First-principles data

## CrSi4P4 [#1]
r2SCAN meta-GGA results
magnetic moment: 2.00 μB/formula unit

## CrMn2SiC [#63]
r2SCAN meta-GGA results
magnetic moment: 7.38 μB/formula unit

## MoCu5 [#155]
DFT-LDA results
remark: another spin order may be lower
magnetic moment: 0.80 μB/formula unit

## PaRu2Ga [#123]
r2SCAN meta-GGA results
magnetic moment: 0.00 μB/formula unit

## Zr5Cd4PbB8 [P-6m2]
r2SCAN meta-GGA results
magnetic moment: 0.00 μB/formula unit

## Li2PbZrF8 [I-4]
r2SCAN meta-GGA results
magnetic moment: 0.00 μB/formula unit

## κ-Fe3AlC
DFT (PBE) results
magnetic moment: 2.58 μB/formula unit

## HfO2 [Pbcn]
HSE06 hybrid DFT results
magnetic moment: 0.00 μB/formula unit

## rock-salt YSe [Fm-3m]
r²SCAN+rVV10 results
magnetic moment: 0.00 μB/formula unit

## marcasite CrSb2
HSE06 hybrid DFT results
remark: in its own antiferromagnetic order
magnetic moment: 0.00 μB/formula unit

## CsMgUSe3 [#11]
r²SCAN+rVV10 results
magnetic moment: 3.0 μB/formula unit

## RuFeCu4 [#47]
DFT (PBEsol) results
remark: another spin order may be lower
magnetic moment: 2.88 μB/formula unit